r²SCAN + SOC predicts that electrons in K2PdH4 (I4/mmm) has a peak τ-scaled power factor σS²/τ at 300 K of 10 ×10¹⁰ W/(m K² s), a peak τ-scaled power factor σS²/τ at 600 K of 32 ×10¹⁰ W/(m K² s) and a peak τ-scaled power factor σS²/τ at 900 K of 56 ×10¹⁰ W/(m K² s).

HSE06 + SOC predicts that holes in SrZr(AsO4)2 (C2/m, no. 12) has a peak τ-scaled power factor σS²/τ at 300 K of 14 ×10¹⁰ W/(m K² s), a peak τ-scaled power factor σS²/τ at 600 K of 20 ×10¹⁰ W/(m K² s) and a peak τ-scaled power factor σS²/τ at 900 K of 23 ×10¹⁰ W/(m K² s).

HSE06 + SOC gives holes in In2AlP3 (I-4m2, no. 119) a peak τ-scaled power factor σS²/τ at 300 K of 11 ×10¹⁰ W/(m K² s), a peak τ-scaled power factor σS²/τ at 600 K of 36 ×10¹⁰ W/(m K² s) and a peak τ-scaled power factor σS²/τ at 900 K of 64 ×10¹⁰ W/(m K² s).

r²SCAN + SOC predicts that negative charge carriers (e⁻) in Sr4BiAsO (I4mm, no. 107) has a peak τ-scaled power factor σS²/τ at 300 K of 2.6 ×10¹⁰ W/(m K² s), a peak τ-scaled power factor σS²/τ at 600 K of 9.8 ×10¹⁰ W/(m K² s) and a peak τ-scaled power factor σS²/τ at 900 K of 20 ×10¹⁰ W/(m K² s).

r²SCAN + SOC predicts that holes in CaMg3O4 (Pmmm) has a maximum power factor divided by relaxation time at 300 K with a Seebeck coefficient magnitude of at least 100 μV/K of 13 ×10¹⁰ W/(m K² s).

r²SCAN + SOC gives negative charge carriers (e⁻) in BaCa2MgSi2O8 (P-3, no. 147) a peak τ-scaled power factor σS²/τ at 300 K of 2.9 ×10¹⁰ W/(m K² s), a peak τ-scaled power factor σS²/τ at 600 K of 14 ×10¹⁰ W/(m K² s) and a peak τ-scaled power factor σS²/τ at 900 K of 26 ×10¹⁰ W/(m K² s).

r²SCAN + SOC predicts that holes in Rb2PdI2Br4 (I4/mmm, no. 139) (remark: The undoped crystal's own electrons and holes change the coefficient by 10 μV/K or more up to 10¹⁸ per cm³ at 300 K, up to 10¹⁹ at 600 K and up to 10²⁰ at 900 K, and the second set's often at heavier doping and lower temperature too. Those values, of which some even have their sign reversed, hang on the gap, and on giving electrons and holes the same relaxation time. r2SCAN usually makes a gap too narrow. HSE06 gives these bands a gap of 0.85 eV) has a maximum power factor divided by relaxation time at 300 K with a Seebeck coefficient magnitude of at least 100 μV/K of 7.3 ×10¹⁰ W/(m K² s).

HSE06 + SOC predicts that negative charge carriers (e⁻) in RbZn4(BO3)3 (P2/c, no. 13) has a peak τ-scaled power factor σS²/τ at 300 K of 2.9 ×10¹⁰ W/(m K² s), a peak τ-scaled power factor σS²/τ at 600 K of 8.2 ×10¹⁰ W/(m K² s) and a peak τ-scaled power factor σS²/τ at 900 K of 14 ×10¹⁰ W/(m K² s).

HSE06 + SOC predicts that negative charge carriers (e⁻) in SnH5C2PO3 (Cc, no. 9) has a peak τ-scaled power factor σS²/τ at 300 K of 6.3 ×10¹⁰ W/(m K² s), a peak τ-scaled power factor σS²/τ at 600 K of 12 ×10¹⁰ W/(m K² s) and a peak τ-scaled power factor σS²/τ at 900 K of 16 ×10¹⁰ W/(m K² s).

HSE06 + SOC gives electrons in CaMgSn (Pnma) a peak τ-scaled power factor σS²/τ at 300 K of 12 ×10¹⁰ W/(m K² s), a peak τ-scaled power factor σS²/τ at 600 K of 35 ×10¹⁰ W/(m K² s) and a peak τ-scaled power factor σS²/τ at 900 K of 58 ×10¹⁰ W/(m K² s).

r²SCAN + SOC predicts that negative charge carriers (e⁻) in Mg4TeSe2S (P-4m2, no. 115) has a peak τ-scaled power factor σS²/τ at 600 K of 11 ×10¹⁰ W/(m K² s) and a peak τ-scaled power factor σS²/τ at 900 K of 23 ×10¹⁰ W/(m K² s).

r²SCAN + SOC gives holes in NaCuO2 (C2/m, no. 12) (remark: The undoped crystal's own electrons and holes change the coefficient by 10 μV/K or more up to 10¹⁸ per cm³ at 600 K and up to 10¹⁹ at 900 K, and the second set's often at heavier doping and lower temperature too. Those values, of which some even have their sign reversed, hang on the gap, and on giving electrons and holes the same relaxation time. r2SCAN usually makes a gap too narrow. HSE06 gives these bands a gap of 2.52 eV) a peak τ-scaled power factor σS²/τ at 300 K of 41 ×10¹⁰ W/(m K² s), a peak τ-scaled power factor σS²/τ at 600 K of 61 ×10¹⁰ W/(m K² s) and a peak τ-scaled power factor σS²/τ at 900 K of 69 ×10¹⁰ W/(m K² s).

HSE06 + SOC predicts that negative charge carriers (e⁻) in PbFCl-type LaSF has a peak τ-scaled power factor σS²/τ at 300 K of 3.2 ×10¹⁰ W/(m K² s), a peak τ-scaled power factor σS²/τ at 600 K of 8.8 ×10¹⁰ W/(m K² s) and a peak τ-scaled power factor σS²/τ at 900 K of 16 ×10¹⁰ W/(m K² s).

HSE06 + SOC predicts that negative charge carriers (e⁻) in Cd2Ge2As3P (C2, no. 5) has a peak τ-scaled power factor σS²/τ at 300 K of 0.94 ×10¹⁰ W/(m K² s), a peak τ-scaled power factor σS²/τ at 600 K of 2.7 ×10¹⁰ W/(m K² s) and a peak τ-scaled power factor σS²/τ at 900 K of 11 ×10¹⁰ W/(m K² s).

r²SCAN + SOC predicts that holes in Cu2HgSnTe3Se (Cm, no. 8) (remark: The undoped crystal's own electrons and holes change the coefficient by 10 μV/K or more up to 10²⁰ per cm³ at 300 K, up to 10²⁰ at 600 K and up to 10²⁰ at 900 K, and the second set's often at heavier doping and lower temperature too. Those values, of which some even have their sign reversed, hang on the overlap, and on giving electrons and holes the same relaxation time. r2SCAN can close a real gap. HSE06 gives these bands a gap of 0.15 eV) has a peak τ-scaled power factor σS²/τ at 300 K of 6.0 ×10¹⁰ W/(m K² s), a peak τ-scaled power factor σS²/τ at 600 K of 22 ×10¹⁰ W/(m K² s) and a peak τ-scaled power factor σS²/τ at 900 K of 39 ×10¹⁰ W/(m K² s).

HSE06 + SOC predicts that negative charge carriers (e⁻) in In5As3S3 (Pmm2, no. 25) has a peak τ-scaled power factor σS²/τ at 300 K of 1.4 ×10¹⁰ W/(m K² s), a peak τ-scaled power factor σS²/τ at 600 K of 3.7 ×10¹⁰ W/(m K² s) and a peak τ-scaled power factor σS²/τ at 900 K of 6.7 ×10¹⁰ W/(m K² s).